Within r2SCAN, ScAl₅ (Cmmm, No. 65) is found to have a ħω_p of 5.82 eV, a root-mean-square Fermi velocity of 8.32 ×10⁵ m/s, a figure of merit ρ_0λ of 13.0 ×10⁻¹⁶ Ω m², a smallest principal plasma frequency of 5.25 eV, a highest plasma frequency ω_p in any direction of 6.29 eV and a best-axis ρλ of 11.6 ×10⁻¹⁶ Ω m². LaNi₂GaN (Cmcm, No. 63) was studied in r2SCAN, where its ħω_p equals 3.03 eV, its root-mean-square Fermi velocity equals 3.16 ×10⁵ m/s, its figure of merit ρ_0λ equals 18.1 ×10⁻¹⁶ Ω m², its smallest principal plasma frequency equals 2.68 eV, its highest plasma frequency ω_p in any direction equals 3.34 eV and its best-axis ρλ equals 16.0 ×10⁻¹⁶ Ω m². Within r2SCAN, CePtZn (Pnma, No. 62) is found to have a ħω_p of 3.05 eV, a root-mean-square Fermi velocity of 2.23 ×10⁵ m/s, a figure of merit ρ_0λ of 15.8 ×10⁻¹⁶ Ω m², a smallest principal plasma frequency of 2.19 eV, a highest plasma frequency ω_p in any direction of 3.64 eV and a best-axis ρλ of 11.5 ×10⁻¹⁶ Ω m². Sr2IrN2 (I4/mmm) was studied in r2SCAN, where its ħω_p equals 1.61 eV, its root-mean-square Fermi velocity equals 2.04 ×10⁵ m/s, its figure of merit ρ_0λ equals 39.6 ×10⁻¹⁶ Ω m², its smallest principal plasma frequency equals 1.60 eV, its highest plasma frequency ω_p in any direction equals 1.62 eV and its best-axis ρλ equals 37.6 ×10⁻¹⁶ Ω m². Within r2SCAN, BaLa(BO₃)₂ (C2/c, No. 15) is found to have a ħω_p of 1.01 eV, a root-mean-square Fermi velocity of 1.28 ×10⁵ m/s, a figure of merit ρ_0λ of 65.9 ×10⁻¹⁶ Ω m², a smallest principal plasma frequency of 0.56 eV, a highest plasma frequency ω_p in any direction of 1.21 eV and a best-axis ρλ of 47.7 ×10⁻¹⁶ Ω m². TbFe4Al9Si6 (P42/nmc) was studied in r2SCAN, where its ħω_p equals 0.54 eV, its root-mean-square Fermi velocity equals 2.07 ×10⁵ m/s, its figure of merit ρ_0λ equals 399 ×10⁻¹⁶ Ω m², its smallest principal plasma frequency equals 0.51 eV, its highest plasma frequency ω_p in any direction equals 0.59 eV and its best-axis ρλ equals 311 ×10⁻¹⁶ Ω m². MnCo₅ (C2/m, No. 12) was studied in r2SCAN, where its ħω_p equals 6.12 eV, its root-mean-square Fermi velocity equals 4.53 ×10⁵ m/s, its figure of merit ρ_0λ equals 8.02 ×10⁻¹⁶ Ω m², its smallest principal plasma frequency equals 5.99 eV, its highest plasma frequency ω_p in any direction equals 6.23 eV and its best-axis ρλ equals 7.04 ×10⁻¹⁶ Ω m². La₂Cu₂Si (C2/m, No. 12) was studied in r2SCAN, where its ħω_p equals 2.07 eV, its root-mean-square Fermi velocity equals 2.33 ×10⁵ m/s, its figure of merit ρ_0λ equals 29.2 ×10⁻¹⁶ Ω m², its smallest principal plasma frequency equals 1.77 eV, its highest plasma frequency ω_p in any direction equals 2.27 eV and its best-axis ρλ equals 25.3 ×10⁻¹⁶ Ω m². Within r2SCAN, YNi11Si (C2/m) is found to have a ħω_p of 3.31 eV, a root-mean-square Fermi velocity of 2.21 ×10⁵ m/s, a figure of merit ρ_0λ of 13.4 ×10⁻¹⁶ Ω m², a smallest principal plasma frequency of 2.96 eV, a highest plasma frequency ω_p in any direction of 3.49 eV and a best-axis ρλ of 11.4 ×10⁻¹⁶ Ω m². Within r2SCAN+rVV10, Sr₆IrPd (C2/m, No. 12) is found to have a ħω_p of 2.30 eV, a root-mean-square Fermi velocity of 3.85 ×10⁵ m/s, a figure of merit ρ_0λ of 38.9 ×10⁻¹⁶ Ω m², a smallest principal plasma frequency of 1.98 eV, a highest plasma frequency ω_p in any direction of 2.53 eV and a best-axis ρλ of 31.4 ×10⁻¹⁶ Ω m². Ni₃Cu (P6̄m2, No. 187) was studied in r2SCAN, where its ħω_p equals 4.98 eV, its root-mean-square Fermi velocity equals 3.84 ×10⁵ m/s, its figure of merit ρ_0λ equals 8.54 ×10⁻¹⁶ Ω m², its smallest principal plasma frequency equals 3.50 eV, its highest plasma frequency ω_p in any direction equals 5.57 eV and its best-axis ρλ equals 6.75 ×10⁻¹⁶ Ω m². La₆CoZn₂ (P6̄2m, No. 189) was studied in r2SCAN, where its ħω_p equals 2.53 eV, its root-mean-square Fermi velocity equals 2.48 ×10⁵ m/s, its figure of merit ρ_0λ equals 20.7 ×10⁻¹⁶ Ω m², its smallest principal plasma frequency equals 2.08 eV, its highest plasma frequency ω_p in any direction equals 3.25 eV and its best-axis ρλ equals 12.1 ×10⁻¹⁶ Ω m². Sr₃Pd₇Ag₂ (R3̄m, No. 166) was studied in r2SCAN, where its ħω_p equals 3.06 eV, its root-mean-square Fermi velocity equals 4.48 ×10⁵ m/s, its figure of merit ρ_0λ equals 25.2 ×10⁻¹⁶ Ω m², its smallest principal plasma frequency equals 2.58 eV, its highest plasma frequency ω_p in any direction equals 3.27 eV and its best-axis ρλ equals 22.2 ×10⁻¹⁶ Ω m². Within r2SCAN, Ni₄ZnAl₅ (P4/mmm, No. 123) is found to have a ħω_p of 5.82 eV, a root-mean-square Fermi velocity of 7.30 ×10⁵ m/s, a figure of merit ρ_0λ of 11.0 ×10⁻¹⁶ Ω m², a smallest principal plasma frequency of 5.32 eV, a highest plasma frequency ω_p in any direction of 6.05 eV and a best-axis ρλ of 10.1 ×10⁻¹⁶ Ω m². Within r2SCAN, Ca₂Zn₄GaGe₃ (P4̄m2, No. 115) is found to have a ħω_p of 4.60 eV, a root-mean-square Fermi velocity of 9.22 ×10⁵ m/s, a figure of merit ρ_0λ of 23.8 ×10⁻¹⁶ Ω m², a smallest principal plasma frequency of 1.55 eV, a highest plasma frequency ω_p in any direction of 5.53 eV and a best-axis ρλ of 16.9 ×10⁻¹⁶ Ω m². Within r2SCAN, Nd₇Pt₃ (P6₃mc, No. 186) is found to have a ħω_p of 1.77 eV, a root-mean-square Fermi velocity of 1.87 ×10⁵ m/s, a figure of merit ρ_0λ of 31.4 ×10⁻¹⁶ Ω m², a smallest principal plasma frequency of 1.69 eV, a highest plasma frequency ω_p in any direction of 1.93 eV and a best-axis ρλ of 25.5 ×10⁻¹⁶ Ω m². Within r2SCAN, Sr₃Au₄Sn₇ (C2/m, No. 12) is found to have a ħω_p of 3.93 eV, a root-mean-square Fermi velocity of 6.56 ×10⁵ m/s, a figure of merit ρ_0λ of 22.4 ×10⁻¹⁶ Ω m², a smallest principal plasma frequency of 3.44 eV, a highest plasma frequency ω_p in any direction of 4.22 eV and a best-axis ρλ of 19.9 ×10⁻¹⁶ Ω m². RhSnTe₄ (C2/m, No. 12) was studied in r2SCAN+rVV10, where its ħω_p equals 2.58 eV, its root-mean-square Fermi velocity equals 3.84 ×10⁵ m/s, its figure of merit ρ_0λ equals 31.1 ×10⁻¹⁶ Ω m², its smallest principal plasma frequency equals 1.87 eV, its highest plasma frequency ω_p in any direction equals 3.38 eV and its best-axis ρλ equals 19.1 ×10⁻¹⁶ Ω m². Within r2SCAN, YAgGa2 (Pnma) is found to have a ħω_p of 1.50 eV, a root-mean-square Fermi velocity of 4.34 ×10⁵ m/s, a figure of merit ρ_0λ of 104 ×10⁻¹⁶ Ω m², a smallest principal plasma frequency of 0.94 eV, a highest plasma frequency ω_p in any direction of 1.71 eV and a best-axis ρλ of 81.5 ×10⁻¹⁶ Ω m². YMg₂Pd₃ (P4/mmm, No. 123) was studied in r2SCAN, where its ħω_p equals 6.13 eV, its root-mean-square Fermi velocity equals 7.72 ×10⁵ m/s, its figure of merit ρ_0λ equals 10.7 ×10⁻¹⁶ Ω m², its smallest principal plasma frequency equals 5.92 eV, its highest plasma frequency ω_p in any direction equals 6.53 eV and its best-axis ρλ equals 9.30 ×10⁻¹⁶ Ω m². ScHfNb₂C₄ (R3m, No. 160) was studied in r2SCAN, where its ħω_p equals 3.82 eV, its root-mean-square Fermi velocity equals 4.99 ×10⁵ m/s, its figure of merit ρ_0λ equals 17.5 ×10⁻¹⁶ Ω m², its smallest principal plasma frequency equals 3.74 eV, its highest plasma frequency ω_p in any direction equals 3.97 eV and its best-axis ρλ equals 15.8 ×10⁻¹⁶ Ω m². Within r2SCAN, ordered CuSe₀.₅S₀.₅ (P4̄m2, No. 115) is found to have a ħω_p of 5.20 eV, a root-mean-square Fermi velocity of 4.90 ×10⁵ m/s, a figure of merit ρ_0λ of 9.67 ×10⁻¹⁶ Ω m², a smallest principal plasma frequency of 4.64 eV, a highest plasma frequency ω_p in any direction of 5.46 eV and a best-axis ρλ of 8.83 ×10⁻¹⁶ Ω m². Within r2SCAN, Pt₆CuSn (Fm3̄m, No. 225) is found to have a ħω_p of 4.17 eV, a root-mean-square Fermi velocity of 3.53 ×10⁵ m/s and a figure of merit ρ_0λ of 10.5 ×10⁻¹⁶ Ω m². Mn5As (C2/m) was studied in r2SCAN, where its ħω_p equals 2.17 eV, its root-mean-square Fermi velocity equals 2.12 ×10⁵ m/s, its figure of merit ρ_0λ equals 24.3 ×10⁻¹⁶ Ω m², its smallest principal plasma frequency equals 1.79 eV, its highest plasma frequency ω_p in any direction equals 2.61 eV and its best-axis ρλ equals 17.9 ×10⁻¹⁶ Ω m². La₃Zn₂Al₄ (C2/m, No. 12) was studied in r2SCAN, where its ħω_p equals 2.71 eV, its root-mean-square Fermi velocity equals 3.43 ×10⁵ m/s, its figure of merit ρ_0λ equals 24.6 ×10⁻¹⁶ Ω m², its smallest principal plasma frequency equals 2.32 eV, its highest plasma frequency ω_p in any direction equals 2.92 eV and its best-axis ρλ equals 22.2 ×10⁻¹⁶ Ω m². V₆SiSb (Pm3̄, No. 200) was studied in r2SCAN, where its ħω_p equals 2.92 eV, its root-mean-square Fermi velocity equals 1.96 ×10⁵ m/s and its figure of merit ρ_0λ equals 13.9 ×10⁻¹⁶ Ω m². Within r2SCAN, Ta₂Ru₅Si (Pbam, No. 55) is found to have a ħω_p of 3.23 eV, a root-mean-square Fermi velocity of 3.32 ×10⁵ m/s, a figure of merit ρ_0λ of 16.9 ×10⁻¹⁶ Ω m², a smallest principal plasma frequency of 2.78 eV, a highest plasma frequency ω_p in any direction of 3.62 eV and a best-axis ρλ of 12.5 ×10⁻¹⁶ Ω m². Within r2SCAN, Sc₂Rh₅SnGe₂ (P4/mbm, No. 127) is found to have a ħω_p of 3.80 eV, a root-mean-square Fermi velocity of 4.58 ×10⁵ m/s, a figure of merit ρ_0λ of 18.7 ×10⁻¹⁶ Ω m², a smallest principal plasma frequency of 1.89 eV, a highest plasma frequency ω_p in any direction of 6.03 eV and a best-axis ρλ of 7.87 ×10⁻¹⁶ Ω m². Within r2SCAN, Cu₃Ag (P2₁/m, No. 11) is found to have a ħω_p of 7.96 eV, a root-mean-square Fermi velocity of 10.3 ×10⁵ m/s, a figure of merit ρ_0λ of 8.33 ×10⁻¹⁶ Ω m², a smallest principal plasma frequency of 7.89 eV, a highest plasma frequency ω_p in any direction of 8.00 eV and a best-axis ρλ of 7.87 ×10⁻¹⁶ Ω m². Within r2SCAN+rVV10, AgSb₂TeSe₃ (R3̄m, No. 166) is found to have a ħω_p of 1.85 eV, a root-mean-square Fermi velocity of 2.90 ×10⁵ m/s, a figure of merit ρ_0λ of 48.6 ×10⁻¹⁶ Ω m², a smallest principal plasma frequency of 1.83 eV, a highest plasma frequency ω_p in any direction of 1.86 eV and a best-axis ρλ of 45.1 ×10⁻¹⁶ Ω m². Ti5Ta2Nb (Fmm2) was studied in r2SCAN, where its ħω_p equals 4.14 eV, its root-mean-square Fermi velocity equals 3.11 ×10⁵ m/s, its figure of merit ρ_0λ equals 9.51 ×10⁻¹⁶ Ω m², its smallest principal plasma frequency equals 3.98 eV, its highest plasma frequency ω_p in any direction equals 4.25 eV and its best-axis ρλ equals 9.11 ×10⁻¹⁶ Ω m². Hf₄AuSiC₂ (P6̄m2, No. 187) was studied in r2SCAN, where its ħω_p equals 3.44 eV, its root-mean-square Fermi velocity equals 4.08 ×10⁵ m/s, its figure of merit ρ_0λ equals 19.0 ×10⁻¹⁶ Ω m², its smallest principal plasma frequency equals 2.26 eV, its highest plasma frequency ω_p in any direction equals 3.89 eV and its best-axis ρλ equals 15.4 ×10⁻¹⁶ Ω m².